Calculations on Sr2O(CN2) (R-3m) (at 300 K) with r2SCAN meta-GGA yield an upper cut-off frequency enclosing 50% of the integrated spectral thermal conductivity κ(ω) of 61 cm-1 and an upper cut-off frequency enclosing 90% of the integrated spectral thermal conductivity κ(ω) of 158 cm-1.
With r²SCAN+rVV10, we obtain for B8 MgTe (evaluated at temperature T = 300 K) an upper cut-off frequency enclosing 50% of the integrated spectral thermal conductivity κ(ω) of 59 cm-1 and an upper cut-off frequency enclosing 90% of the integrated spectral thermal conductivity κ(ω) of 110 cm-1.
Calculations on CaSnO2S (P4mm) (evaluated at temperature T = 300 K) with r2SCAN meta-GGA yield an upper cut-off frequency enclosing 50% of the integrated spectral thermal conductivity κ(ω) of 76 cm-1 and an upper cut-off frequency enclosing 90% of the integrated spectral thermal conductivity κ(ω) of 236 cm-1.
Calculations on Cs3As2Cl9 (P-3m1) (evaluated at temperature T = 300 K) with r²SCAN+rVV10 yield an upper cut-off frequency enclosing 50% of the integrated spectral thermal conductivity κ(ω) of 29 cm-1 and an upper cut-off frequency enclosing 90% of the integrated spectral thermal conductivity κ(ω) of 173 cm-1.
Calculations on SrV2O5 (Pmmn) (evaluated at temperature T = 300 K) with r²SCAN+U yield an upper cut-off frequency enclosing 50% of the integrated spectral thermal conductivity κ(ω) of 65 cm-1 and an upper cut-off frequency enclosing 90% of the integrated spectral thermal conductivity κ(ω) of 350 cm-1.
Calculations on Na3RuO4 (C2/m) (evaluated at temperature T = 300 K) with r2SCAN meta-GGA yield an upper cut-off frequency enclosing 50% of the integrated spectral thermal conductivity κ(ω) of 63 cm-1 and an upper cut-off frequency enclosing 90% of the integrated spectral thermal conductivity κ(ω) of 224 cm-1.
Calculations on In3PS3 (Pmn21) (evaluated at temperature T = 300 K) with r²SCAN+rVV10 yield an upper cut-off frequency enclosing 50% of the integrated spectral thermal conductivity κ(ω) of 43 cm-1 and an upper cut-off frequency enclosing 90% of the integrated spectral thermal conductivity κ(ω) of 89 cm-1.